Crystal, Space group, Method, Result
Y3Mn4Ge4, #71, r²SCAN, mean Bader charge (Y) 1.62 e; mean Bader charge (Mn) 0.27 e; mean Bader charge (Ge) -1.49 e
C11H16N2O5S, #2, r²SCAN+rVV10, mean Bader charge (C) 0.20 e; mean Bader charge (H) 0.14 e; mean Bader charge (O) -0.96 e; mean Bader charge (N) -0.50 e; mean Bader charge (S) 1.28 e
CaPbSe2, #123, r²SCAN+rVV10, mean Bader charge (Ca) 1.52 e; mean Bader charge (Pb) 0.93 e; mean Bader charge (Se) -1.22 e
Sc6SbP2Se3, #12, r²SCAN, mean Bader charge (Sc) 1.64 e; mean Bader charge (Sb) -1.58 e; mean Bader charge (P) -1.97 e; mean Bader charge (Se) -1.44 e
C5H5N9O6, #2, r²SCAN+rVV10, mean Bader charge (C) 0.76 e; mean Bader charge (H) 0.44 e; mean Bader charge (O) -0.48 e; mean Bader charge (N) -0.35 e
indium(III) fluoride, #167, r²SCAN, mean Bader charge (In) 2.25 e; mean Bader charge (F) -0.75 e
ErRuGe, #62, r²SCAN, mean Bader charge (Er) 1.54 e; mean Bader charge (Ru) -1.02 e; mean Bader charge (Ge) -0.53 e
BaNb3O7N, #8, r²SCAN, mean Bader charge (Ba) 1.64 e; mean Bader charge (Nb) 2.76 e; mean Bader charge (O) -1.22 e; mean Bader charge (N) -1.38 e